DFT results

cubic ReSSe (F-43m); MACE-MPA-0 (machine-learned potential); unit cell volume (48 atoms): 932.0 Å³
trigonal ZnAgYP2 (P3m1); PET-MAD-S 1.6 (machine-learned potential); unit cell volume (5 atoms): 96.91 Å³; volume per atom: 19.38 Å³